First-principles data

## Mg₃MoO₆ in R3̄, face: (0 1 2), atoms: as cut
a search for surface states (r²SCAN) results
theoretical combined extension of occupied and unoccupied surface states into the gap: 0.88 eV
theoretical energy by which filled surface states extend into the bandgap: 0.47 eV
theoretical in-gap extent of unoccupied surface states below the bulk CBM: 0.41 eV